DFT results

DFT (LDA) predicts that CsAuTe in Cmcm has a calculated bandgap of 1.50 eV.

r²SCAN with HSE06 band edges predicts that F on S's site in chalcopyrite CuGaS2 in I-42d has a (+/-) defect level above the top of the valence band of 1.34 eV and a (+/-) defect level below the bottom of the conduction band of 0.80 eV.